Within DFT (r2SCAN), orthorhombic Lu2O5Zn2 (space group #62) is found to have a volume of the conventional unit cell (Z = 4) of 437.0 Å³ and a volume per atom of 12.14 Å³.
monoclinic ordered MgS0.1Se0.8Te0.1 (space group #8) was studied in PET-MAD-S 1.6 (machine-learned potential), where its volume of the conventional unit cell (40 atoms) equals 1066 Å³.
orthorhombic BaF4V (space group #36) was studied in DFT (r2SCAN), where its volume of the conventional unit cell (Z = 4) equals 369.8 Å³.
Within hybrid DFT (HSE06), monoclinic BeSSeTeZn2 (space group #8) is found to have a unit cell volume of 522.1 Å³ and a number of formula units Z of 4.
rhombohedral HfLi2O6Te (space group #146) was studied in r²SCAN+rVV10, where its unit cell volume (hexagonal axes, Z = 3) equals 314.7 Å³.
monoclinic F5LaSr (space group #15) was studied in DFT (r2SCAN), where its cell volume V (Z = 4) equals 421.0 Å³ and its volume per atom equals 15.04 Å³.
ThSi2-type Si2Y (space group #141) was studied in DFT (r2SCAN), where its volume of the unit cell (Z = 4) equals 230.2 Å³.
Within DFT (PBEsol), TaRh (space group P21/m) is found to have a volume of the conventional unit cell (Z = 2) of 62.15 Å³.
YZr3Ir2 (space group Pmc21) was studied in DFT (r2SCAN), where its conventional cell volume (Z = 2) equals 256.6 Å³.
triclinic C2CaCrO6 (space group #2) was studied in r²SCAN+U, where its unit cell volume (10 atoms) equals 112.3 Å³.
monoclinic F4MnZn (space group #15) was studied in r²SCAN50, where its conventional cell volume (Z = 4) equals 269.5 Å³ and its volume per atom equals 11.23 Å³.
A15 IrTi3 was studied in LAK, where its conventional cell volume (Z = 2) equals 128.6 Å³.
Within hybrid DFT (HSE06), hexagonal GeH (space group #186) is found to have a unit cell volume (8 atoms) of 165.8 Å³ and a volume per atom of 20.73 Å³.
tetragonal Bi2ClLuO4 (space group #123) was studied in PET-OMat-S+D3(BJ) (machine-learned potential), where its unit cell volume (8 atoms) equals 129.3 Å³ and its volume per atom equals 16.17 Å³.
monoclinic AlGe2PbTi4 (space group #10) was studied in hybrid DFT (HSE06), where its cell volume (Z = 1) equals 149.1 Å³ and its volume per atom equals 18.64 Å³.
Sr2Au2Ge (space group C2/m) was studied in DFT (r2SCAN), where its cell volume V equals 548.2 Å³ and its number of atoms in the cell equals 20.